| Compound | Symmetry | Method | Result |
|---|---|---|---|
| InCl3 | P63/mcm | r2SCAN+rVV10 | volume of the conventional unit cell 218.9 Å³; number of atoms in the cell 8 |
| KCN | Pmmn | DFT (r2SCAN) | volume of the conventional unit cell (6 atoms) 135.4 Å³ |